Compound & Space group & Functional & Result \\
\hline
CuCdAsSe$_4$ & No. 82 & r²SCAN+rVV10 & unit cell volume 339.8 Å³; number of atoms in the cell 14 \\
Rb2AgBaCl5 & Cmc21 & r²SCAN+rVV10 & unit cell volume (Z = 4) 1102 Å³; volume per atom 30.62 Å³ \\
SnSi3 & P21/m & r²SCAN & unit cell volume (8 atoms) 185.8 Å³; volume per atom 23.23 Å³ \\
PdPt$_2$CdGa$_2$ & No. 65 & r²SCAN & unit cell volume (12 atoms) 217.0 Å³; volume per atom 18.08 Å³ \\
Cd3PbSeTe3 & P3m1 & PET-OMat-S (machine-learned potential) & unit cell volume 298.0 Å³; number of formula units Z 1 \\
SrBe$_4$SnO$_7$ & No. 186 & r²SCAN+rVV10 & unit cell volume 236.9 Å³; number of formula units Z 2 \\
B7NP6 & I-4m2 & PET-OMat-S (machine-learned potential) & unit cell volume (28 atoms) 304.6 Å³; volume per atom 10.88 Å³ \\
α-tin monosulfide & - & PET-OMat-S (machine-learned potential) & unit cell volume 205.4 Å³; number of atoms in the cell 8 \\
MnFe$_2$Se$_4$ & No. 16 & r²SCAN & unit cell volume (7 atoms) 181.9 Å³ \\
SrVS$_3$ & No. 36 & r²SCAN & unit cell volume 464.2 Å³; number of formula units Z 4 \\
Zn$_3$Se$_2$Te & No. 164 & WC & unit cell volume 117.7 Å³; number of formula units Z 1 \\
AgHg2InTe4 & I-42m & PBEsol & unit cell volume (16 atoms) 539.8 Å³; volume per atom 33.74 Å³ \\
Ag$_3$Sn & No. 221 & LDA & unit cell volume 69.63 Å³; number of atoms in the cell 4 \\
Sr2NiF7 & C2/m & r²SCAN+U & unit cell volume (Z = 2) 307.0 Å³ \\
InTaS$_4$ & No. 14 & HSE06+D3 & unit cell volume (24 atoms) 486.5 Å³ \\
SrMg4Zn & Cmcm & r²SCAN & unit cell volume 607.2 Å³; number of atoms in the cell 24 \\